Computed values

Within r2SCAN, In4GeS4 (Pa-3) is found to have a mean linear thermal expansion (100 K) of 3.4 ppm/K, a mean linear thermal expansion (200 K) of 6.0 ppm/K, a mean linear thermal expansion (300 K) of 6.8 ppm/K, a mean linear thermal expansion (400 K) of 7.1 ppm/K, a mean linear thermal expansion (500 K) of 7.2 ppm/K and a mean linear thermal expansion (700 K) of 7.4 ppm/K.
In3AlN4 (Cm) was studied in r2SCAN, where its mean linear thermal expansion (1300 K) equals 6.0 ppm/K.
Within r2SCAN, FeCoP (Pnma) is found to have a mean linear thermal expansion (100 K) of 7.1 ppm/K, a mean linear thermal expansion (200 K) of 12.6 ppm/K, a mean linear thermal expansion (300 K) of 14.5 ppm/K, a mean linear thermal expansion (400 K) of 15.4 ppm/K and a mean linear thermal expansion (500 K) of 16.0 ppm/K.
Within r2SCAN, Ti (P6/mmm) is found to have a mean linear thermal expansion (1000 K) of 10.6 ppm/K and a mean linear thermal expansion (1300 K) of 10.5 ppm/K.